{"compound": "Mg15 Ru1 S16", "space_group": "Im-3m", "method": "r2SCAN+rVV10", "unit cell volume (64 atoms) [Å³]": 1101}
{"compound": "CeCuSe2", "space_group": "P21/c", "method": "r2SCAN", "cell volume V [Å³]": 365.4, "number of atoms in the cell": 16}
{"compound": "Ga2 Pd1 Sc2", "space_group": "P4/mbm", "method": "r2SCAN", "unit cell volume (Z = 2) [Å³]": 180.4, "volume per atom [Å³]": 18.04}
{"compound": "beta-brass (CuZn)", "space_group": "Pm-3m", "method": "r2SCAN", "unit-cell volume (Z = 1) [Å³]": 25.02}
{"compound": "Cu1 Pd1 Te4", "space_group": "P2/m", "method": "HSE06", "volume of the conventional unit cell [Å³]": 149.4, "number of formula units Z": 1}
{"compound": "Chevrel-type NaMo6S8", "method": "r2SCAN", "unit cell volume (hexagonal axes) [Å³]": 836.1, "number of formula units Z": 3}
{"compound": "Ru2O3(SO4)", "space_group": "P-1", "method": "r2SCAN+rVV10", "unit cell volume [Å³]": 228.8, "number of formula units Z": 2}
{"compound": "Al2 Cu12 Li1 Mg1", "space_group": "Imm2", "method": "r2SCAN", "unit cell volume [Å³]": 389.1, "number of atoms in the cell": 32}
{"compound": "C8 Nb1", "space_group": "P6/mmm", "method": "LDA", "conventional cell volume (9 atoms) [Å³]": 80.10}
{"compound": "Ba2 Ge3 Te1", "space_group": "Cmcm", "method": "r2SCAN+rVV10", "unit cell volume (Z = 4) [Å³]": 744.5}
{"compound": "BaGeSb", "space_group": "P-6m2", "method": "r2SCAN", "volume of the conventional unit cell [Å³]": 99.68, "number of atoms in the cell": 3, "volume per atom [Å³]": 33.23}
{"compound": "BaRu2Sb2", "space_group": "Fmmm", "method": "PBEsol", "remark": "doubtful: it relaxed to a cell whose proportions differ from the given one's by over 8%", "cell volume V (20 atoms) [Å³]": 470.1}
{"compound": "beta-beryllium iodide", "method": "SCAN", "unit cell volume (96 atoms) [Å³]": 3362}
{"compound": "As1 In4 P3", "space_group": "Pmm2", "method": "HSE06", "volume of the conventional unit cell [Å³]": 210.6, "number of atoms in the cell": 8}
{"compound": "Cu2 Ir1", "space_group": "C2/m", "method": "LDA", "volume of the conventional unit cell (Z = 4) [Å³]": 145.2, "volume per atom [Å³]": 12.10}
{"compound": "Ba2SeH2", "space_group": "I4/mmm", "method": "LDA", "cell volume (10 atoms) [Å³]": 227.9}
{"compound": "Co1 O4 V1", "space_group": "C2/m", "method": "r2SCAN+U", "volume of the conventional unit cell [Å³]": 254.6, "number of formula units Z": 4}
{"compound": "N1 Sn1 Ti2", "space_group": "R-3m", "method": "mBEEF", "unit-cell volume (hexagonal axes) [Å³]": 173.6, "number of atoms in the cell": 12}
{"compound": "cubic antiperovskite Ca3SnO", "method": "r2SCAN-L", "unit cell volume [Å³]": 111.2, "number of formula units Z": 1}
{"compound": "Pd1 Sc2 Zn1", "space_group": "P4/mmm", "method": "SOGGA11", "cell volume [Å³]": 77.03, "number of atoms in the cell": 4}
{"compound": "UAs2 (uranium diarsenide)", "space_group": "Pnma", "method": "r2SCAN", "cell volume V [Å³]": 266.0, "number of formula units Z": 4, "volume per atom [Å³]": 22.17}
{"compound": "Ag1 La1 O6 Te1 Zn1", "space_group": "P21", "method": "r2SCAN", "unit cell volume (20 atoms) [Å³]": 247.8}
{"compound": "infinite-layer SrCuO2", "space_group": "P4/mmm", "method": "HSE06", "conventional cell volume [Å³]": 52.75, "number of formula units Z": 1}
{"compound": "Li2 O6 Os1 V1", "space_group": "R3", "method": "r2SCAN", "volume of the unit cell (hexagonal axes, 30 atoms) [Å³]": 285.0}